[r2SCAN+rVV10] Im-3m Fe(100) on Fm-3m MgO(100): closest atomic contact across the interface = 2.10 Å, interface dipole barrier = 1.88 eV
[r2SCAN+rVV10] YCo5(10-10) grown on CaPdF6(01-12): closest atomic contact across the interface = 1.99 Å, interface dipole barrier = -3.24 eV
[r2SCAN+rVV10] copper(100) grown on hafnium oxide (010) [Pbca]: closest atomic contact across the interface = 1.92 Å, interface dipole barrier = 0.11 eV
[r2SCAN+rVV10] platinum(100) grown on lead chlorofluoride (001): closest atomic contact across the interface = 2.36 Å, interface dipole barrier = 0.338 eV